Simulation summary

We ran r²SCAN on the (10-11) surface of Fe3Ge2 (space group P-6m2) and found that its surface formation energy is 1.15 J m-2. When BaCa2Ga2Al2 (space group #166) is calculated with r²SCAN, the real part of the dielectric function at 633 nm is 9.4 and the ε2 at 633 nm is 31.